Calculations on Hf3Zr2Sn2 (C2/m, #12) with r2SCAN yield an absorption of a small sphere in water (400 to 700 nm) of 14 μm²/μm³ and an absorption of a small sphere in water (700 to 1350 nm) of 4.9 μm²/μm³.
Calculations on SrCuScTeS2 (Cmcm) with r2SCAN yield an electronic permittivity of 7.37, an ionic permittivity of 11.0, a refractive index of 2.71, a birefringence of 0.491, a reflectance below the gap of 0.213 and an electronic polarisability of 23.3 Å³ per formula unit.
With r2SCAN, we obtain for AcInF6 (Fm-3m) an electron effective mass of 0.62 m_e.
Calculations on AlSb (110) on a CdCN2 (01-12) substrate with r2SCAN+rVV10 with HSE06 band edges yield a valence offset (film less substrate) of 0.94 eV and a conduction offset (film less substrate) of -1.10 eV.